DFT results

PBE0 gives In on Hf's site next to Sn on Hf's site in monoclinic HfO2 (P21/c) an ε(0/1-) − E_v of 0.94 eV and an ε(1-/3-) − E_v of 5.07 eV.

DFT (r2SCAN) gives Rb4AuO4 (I4/m, tetragonal) a nearest-neighbour bond length d(Au–O) of 1.99 Å and a nearest-neighbour bond length d(Rb–O) of 2.67 Å.

DFT (r2SCAN) gives Ca2CoNi3As4 (P-4m2, tetragonal) a V/N of 16 A^3/atom.

HSE06 + SOC gives holes in yavapaiite-type BaSn(PO4)2 a (S²σ/τ)_max at room temperature of 13 ×10¹⁰ W/(m K² s), a (S²σ/τ)_max at T = 600 K of 24 ×10¹⁰ W/(m K² s) and a (S²σ/τ)_max at T = 900 K of 29 ×10¹⁰ W/(m K² s).

r2SCAN+rVV10 predicts that C10H8BrN (P21/c, monoclinic) has a Br 4p orbital occupancy per atom of 5.0 and an occupied Br 4p band center relative to the valence band maximum of -3.50 eV.

hybrid DFT (HSE06) predicts that CeZrV2O6 (R3, rhombohedral) has a max abs(m) in V atomic spheres of 2.15 Bohr magnetons and a max abs(m) in Ce atomic spheres of 0.94 Bohr magnetons.

DFT (r2SCAN) predicts that Ni3In4 (C2/m) has a V/N of 18 A^3/atom.

r2SCAN+rVV10 predicts that SrZn (R-3m, rhombohedral) (remark: metallic, and in good metals electrons carry most of the heat) has an electronic thermal conductivity at room temperature from the Wiedemann–Franz law (r2SCAN) of 25 W m-1 K-1, a ratio of bulk modulus to shear modulus of 2.52, a longitudinal speed of sound of 2.94 km s⁻¹, a shear sound velocity of 1.50 km s⁻¹, an average acoustic velocity of 1.68 km s⁻¹, a Debye temperature of 155 K and a κ_ph,min of 0.32 W m-1 K-1.